First-principles data

Q: What does SCAN give for B1 NaBr?
A: The cell volume is 208.3 Å³, the number of formula units Z is 4 and the volume per atom is 26.04 Å³.

Q: What does r2SCAN give for WRuB₄ (P6̄m2)?
A: The cell volume (6 atoms) is 55.14 Å³ and the volume per atom is 9.190 Å³.

Task: estimate the LDA result for Ag₄SiGeS₆ (Cm).
Answer: cell volume 490.2 Å³, number of formula units Z 2 and volume per atom 20.42 Å³

Q: What does PBEsol+D3 give for CTe2 (Pbcn)?
A: The cell volume is 355.2 Å³, the number of formula units Z is 4 and the volume per atom is 29.60 Å³.

Task: estimate the r2SCAN result for Sc₄RhPt₂ (R3̄m).
Answer: cell volume (hexagonal axes, Z = 3) 403.0 Å³

Q: What does PET-OMAD-S (machine-learned potential) give for PbCd₂Se₃ (C2/c)?
A: The cell volume is 581.9 Å³ and the number of formula units Z is 4.

Task: estimate the PBE0 result for BaSrCdP₂ (Cmc2₁).
Answer: cell volume (Z = 4) 571.2 Å³ and volume per atom 28.56 Å³

Q: What does SevenNet-0 (machine-learned potential) give for Al2AsP (P3m1)?
A: The cell volume (4 atoms) is 88.61 Å³.

Task: estimate the r2SCAN+rVV10 result for YBiTe (P4/nmm).
Answer: cell volume 177.2 Å³, number of formula units Z 2 and volume per atom 29.54 Å³

Task: estimate the r2SCAN result for IrPTe (Pca2₁).
Answer: cell volume 224.0 Å³ and number of formula units Z 4

Task: estimate the r2SCAN result for Cs₂AgAuTe₂ (P6̄m2).
Answer: cell volume (6 atoms) 224.0 Å³

Q: What does r2SCAN give for K₂LiVO₄ (P2₁)?
A: The cell volume is 248.6 Å³, the number of formula units Z is 2 and the volume per atom is 15.54 Å³.

Task: estimate the r2SCAN result for HfSnO₄ (Pnc2).
Answer: cell volume (Z = 2) 144.3 Å³

Task: estimate the PET-OMat-S (machine-learned potential) result for MnCo2Al3 (I4/mmm).
Answer: cell volume (Z = 4) 287.1 Å³

Q: What does HSE06 give for HfTiSi₄C₆ (Cm)?
A: The cell volume is 278.3 Å³ and the number of formula units Z is 2.

Q: What does MACE-MPA-0 (machine-learned potential) give for Sn₂SSe (R3̄m)?
A: The cell volume (hexagonal axes) is 317.2 Å³ and the number of formula units Z is 3.

Task: estimate the r2SCAN result for rock-salt YS.
Answer: cell volume 168.7 Å³, number of formula units Z 4 and volume per atom 21.09 Å³

Task: estimate the r2SCAN result for BaPtCuAl5 (Imm2).
Answer: cell volume (Z = 2) 309.0 Å³ and volume per atom 19.31 Å³

Task: estimate the r2SCAN result for LaRu2Si (Cmcm).
Answer: cell volume (Z = 4) 304.2 Å³

Task: estimate the PBE result for Na4NCl (P-6m2).
Answer: cell volume (Z = 1) 131.1 Å³ and volume per atom 21.84 Å³

Task: estimate the r2SCAN result for LiRu₂B₂ (Cmmm).
Answer: cell volume 98.80 Å³ and number of atoms in the cell 10

Q: What does r2SCAN+rVV10 give for Sc₂CF₂ (R3̄m)?
A: The cell volume (hexagonal axes) is 194.6 Å³ and the number of formula units Z is 3.

Task: estimate the PBEsol result for Ni₃Sn₂Bi₂ (Cm).
Answer: cell volume (Z = 2) 265.1 Å³

Task: estimate the PBEsol result for BV₂ (P3̄m1).
Answer: cell volume 33.23 Å³, number of atoms in the cell 3 and volume per atom 11.08 Å³